Computed values

Q: What does r2SCAN+rVV10 with HSE06 band edges give for a sulfur-on-selenium antisite in monoclinic GeSeS (P21/c, No. 14) (in the growth that favours it most)?
A: The defect formation energy at mid-gap is 0.04 eV.

Task: estimate the LAK result for orthorhombic Cd2PbSe2S2 (Fmm2, No. 42).
Answer: cell volume per atom 30.3 Å^3/atom

Task: estimate the DFT (PBEsol) result for MnZn12 (Im-3) (remark: without LO-TO splitting).
Answer: highest Γ-point phonon frequency 243 1/cm

Task: estimate the r2SCAN meta-GGA result for WNiP2 (P63/mmc).
Answer: spectral position of the reflectivity minimum 740 nm and reflectance R(λ_dip) 45 %